Tl3F4 (R-3m) by r2SCAN shifted to the HSE06 gap -> long-wavelength index of refraction 1.80, optical permittivity ε_opt 3.23, index of refraction at 589 nm 1.85, long-wavelength birefringence 0.015, Δn(589 nm) 0.016, V-number 19
AgF6GaSn (No. 149) by r2SCAN -> softest optical mode frequency at q = 0 (negative if unstable) -55.63 cm⁻¹, mean high-frequency relative permittivity 2.912, long-wavelength index of refraction (isotropic average) 1.706, extraordinary minus ordinary refractive index -0.015
Co2IrSi3 (No. 123) by PBEsol -> softest optical mode frequency at q = 0 (negative if unstable) 60.02 cm⁻¹
Hf2TiPd4As4 (Pm), holes by r2SCAN+SOC (remark: The undoped crystal's own electrons and holes change the coefficient by 10 μV/K or more up to 10²⁰ per cm³ at 300 K, up to 10²¹ at 600 K and up to 10²¹ at 900 K, and the second set's often at heavier doping and lower temperature too. Those values hang on the overlap, and on giving electrons and holes the same relaxation time. r2SCAN can close a real gap. HSE06 gives these bands no gap) -> thermoelectric power at 300 K and a carrier density of 1e+18 cm⁻³ 4 uV/K, thermoelectric power at 300 K and a carrier density of 1e+19 cm⁻³ 6 uV/K, thermoelectric power at 300 K and a carrier density of 1e+20 cm⁻³ 23 uV/K, thermoelectric power at 300 K and a carrier density of 1e+21 cm⁻³ 34 uV/K
BO6Sc3 (No. 36) by r2SCAN -> heat capacity per unit mass at constant volume and 298 K 0.701 J g⁻¹ K⁻¹
Al4B6O15 (R3), interstitial Al by r2SCAN with HSE06 band edges (remark: further charges may be stable) -> (3+/1+) transition level above the valence band 3.37 eV, (3+/1+) transition level below the conduction band 4.39 eV, (1+/1-) transition level above the valence band 4.94 eV, (1+/1-) transition level below the conduction band 2.83 eV, (1-/2-) double acceptor level above the valence band 6.93 eV, (1-/2-) double acceptor level below the conduction band 0.83 eV
GaLa2Sn2 (No. 12) by r2SCAN -> elastic stiffness constant C46 3.2 GPa
CeO5V2 (No. 63) by r2SCAN+U -> largest spin magnetic moment in an atom-centered sphere 1.16 μB, energy of the most stable non-altermagnetic spin configuration with respect to the most stable altermagnetic one -55 meV per magnetic atom
tetragonal Sn (101) on hexagonal V2GaC (10-10), fit 3 by r2SCAN+rVV10 -> W_sep 1.61 J/m2, minimum distance across the interface d_min 2.38 Å, ΔΦ (film relative to the substrate) 0.0514 eV
LiIrSn4 (I4/mcm) by r2SCAN+SOC (remark: The undoped crystal's own electrons and holes change the coefficient by 10 μV/K or more up to 10²¹ per cm³ at 300 K, up to 10²¹ at 600 K and up to 10²¹ at 900 K, and the second set's often at heavier doping and lower temperature too. Those values, of which some even have their sign reversed, hang on the overlap, and on giving electrons and holes the same relaxation time. HSE06 gives these bands no gap) -> intrinsic conductivity normalised by the relaxation time τ at 300 K 110 ×10¹⁸ per Ω m s, intrinsic conductivity normalised by the relaxation time τ at 600 K 130 ×10¹⁸ per Ω m s, intrinsic conductivity normalised by the relaxation time τ at 900 K 150 ×10¹⁸ per Ω m s
amorphous Ta18.5Si2.4Te9.4O69.7 by r2SCAN with HSE06's shift (remark: a learned potential made the glass) -> calculated Tauc optical gap 4.161 eV, index of refraction at 633 nm 2.044
tetragonal Ba2SnO4 (001) on trigonal Ge2As2Te5 (0001) by r2SCAN+rVV10 -> W_sep 0.34 J/m2, minimum distance across the interface d_min 3.17 Å, dipole-induced potential shift at the interface -0.71 eV
Ca2Zn3Ga2 (C2/m) by r2SCAN -> ε2^inter(3 eV) 9.6, ε2^inter(5 eV) 5.4
C20H16Br2CuN8S2 (P-1) by r2SCAN+rVV10 -> net spin moment 0.02 Bohr magnetons per atom
Si3C3H4 (No. 20) by r2SCAN -> crystallographic density Dx 2.03 g cm⁻³, energy relative to competing phases 52 meV atom⁻¹, E_coh per atom 4.81 eV/atom
Cu4Ga3Sr2Zn (No. 115) by r2SCAN -> L* (CIELAB colour) 88, CIELAB red-green coordinate a* -3, color parameter b* 6, C* (CIELAB color) 7
Al4Fe2Mn (No. 166) by PBEsol+SOC (remark: doubtful) -> net spin moment 0.00 Bohr magnetons per atom
Zr5Si1.5Pt1.5 (No. 193), disordered solid solution by r2SCAN -> ΔH_mix 39.4 meV atom⁻¹, symmetric Margules parameter W 0.420 eV per shared site, crystallographic density Dx 8.37 g cm⁻³, deviation from Vegard's law, (V − V_Vegard)/V_Vegard 0.1 %
NbPdGa (I4mm) by r2SCAN -> average Bader volume per Nb atom 15.3 Å³, average Bader volume per Pd atom 17.5 Å³, average Bader volume per Ga atom 13.7 Å³
AcMoO3 (No. 74) by r2SCAN+U -> oxygen 2p occupation number per atom 4.8, mean energy of the filled oxygen 2p states measured from the valence band edge -3.77 eV
C8H10Li4O13 (No. 20) by r2SCAN+rVV10 shifted to the HSE06 gap -> long-wavelength index of refraction 1.56, optical permittivity ε_opt 2.45, index of refraction at 589 nm 1.58, long-wavelength birefringence 0.100, Δn(589 nm) 0.103, V-number 62
HfTiB4 (Pmmm) by PBEsol -> ρ(300 K) 6.1 μΩ·cm
AlInN2Ti4 (No. 187) by r2SCAN -> resistivity–mean free path product along the worst axis 19.7 ×10⁻¹⁶ Ω m²
perovskite CrDyO3 by r2SCAN+U -> elastic stiffness constant C11 348 GPa, elastic stiffness constant C12 136 GPa, elastic stiffness constant C13 172 GPa, elastic stiffness constant C22 358 GPa, elastic stiffness constant C23 126 GPa, elastic stiffness constant C33 326 GPa